Computed values

The Ni 2p core level of IrNiLaO₆ (space group P312) (reference: NiAl, in space group 221) was studied in r2SCAN meta-GGA, where its initial-state contribution to the core-level shift equals 0.72 eV.